Calculated properties

Crystal, Symmetry, Functional, Remark, Result
Nb3VCu8, C2/m, BEEF-vdW, -, volume of the unit cell 332.7 Å³; number of atoms in the cell 24; volume per atom 13.86 Å³
CoFe, Pm-3m, PBEsol, doubtful, volume of the unit cell 20.42 Å³; number of formula units Z 1; volume per atom 10.21 Å³
HfTiO4, Pc, PBEsol, -, cell volume V (12 atoms) 128.0 Å³
TiO2-II, -, PBEsol, -, cell volume V (Z = 4) 121.8 Å³
KBiHf2O6, I-42m, PBEsol, -, unit cell volume (Z = 2) 267.7 Å³
TaReO6, P21, r2SCAN, -, conventional cell volume 215.0 Å³; number of atoms in the cell 16
Pb3Cl2Br4, P-3m1, r²SCAN+rVV10, -, cell volume V 297.7 Å³; number of atoms in the cell 9
ordered SnS0.75Se0.25, Cmmm, PBEsol, -, volume of the unit cell (16 atoms) 389.1 Å³
Cu3Ge, P63/mmc, r2SCAN, -, unit cell volume 99.19 Å³; number of formula units Z 2
ZrTi3As2, I4mm, r2SCAN, -, unit-cell volume 203.2 Å³; number of formula units Z 2; volume per atom 16.93 Å³
ScTiIr2, P4/mmm, PET-OMat-S (machine-learned potential), -, unit cell volume 64.40 Å³; number of atoms in the cell 4
Fe3Mn2, I4/mmm, PBEsol, -, unit-cell volume (Z = 2) 107.4 Å³
AlB2, P6/mmm, SevenNet-0 (machine-learned potential), -, volume of the conventional unit cell 25.66 Å³; number of atoms in the cell 3
Ce(PO4)Cl, C2/m, r2SCAN, -, volume of the conventional unit cell (28 atoms) 425.3 Å³
CdSrNF, R3m, PBEsol, -, cell volume (hexagonal axes) 208.3 Å³; number of formula units Z 3; volume per atom 17.36 Å³
BaTeO3, R3c, r²SCAN+rVV10, -, "unit cell volume (hexagonal axes, Z = 6) 517.8 Å³"
InSn, P63/mmc, revTPSS, -, unit cell volume (Z = 2) 112.6 Å³; volume per atom 28.16 Å³
K3Au2Br5, I4/mmm, r2SCAN, -, cell volume 604.7 Å³; number of atoms in the cell 20
Ge3SSe2, C2/c, HSE06, -, unit cell volume 514.2 Å³; number of atoms in the cell 24
ordered Ti0.5Hf0.5C, P4/mmm, LDA, -, unit cell volume (4 atoms) 43.47 Å³; volume per atom 10.87 Å³
Cd3In3Bi3SeS2, Cm, HSE06, -, volume of the unit cell 779.8 Å³; number of atoms in the cell 24; volume per atom 32.49 Å³
Ba5Se4Te, I4/m, PBEsol, -, cell volume 729.4 Å³; number of formula units Z 2
MoRu, R-3m, PET-OMat-S (machine-learned potential), -, cell volume V (hexagonal axes) 88.64 Å³; number of formula units Z 3
MgGa4, I4/m, r2SCAN, -, volume of the unit cell 179.6 Å³; number of formula units Z 2
AcFBrI, R3m, r²SCAN+D3(BJ)+SOC, -, unit-cell volume (hexagonal axes) 377.5 Å³; number of atoms in the cell 12
Sr2ScReO6, I4/m, r2SCAN, -, cell volume V (20 atoms) 256.2 Å³
CSiO4, P321, MACE-MPA-0 (machine-learned potential), -, volume of the unit cell (Z = 2) 140.7 Å³; volume per atom 11.73 Å³
Sr2Pd2Ga, C2/c, r2SCAN, -, volume of the unit cell 479.7 Å³; number of atoms in the cell 20
ordered CdSiSb0.5As1.5, C2, HSE06, -, volume of the unit cell (16 atoms) 407.2 Å³
BiInO3, Cm, r²SCAN-L, -, cell volume 162.8 Å³; number of formula units Z 2
LaAsS2, Cm, PET-MAD-S 1.6+D3(BJ) (machine-learned potential), -, unit cell volume 479.9 Å³; number of formula units Z 4
ordered Mg0.25Cd0.25Zn0.5S, I-42m, PBEsol, -, unit-cell volume (16 atoms) 341.3 Å³; volume per atom 21.33 Å³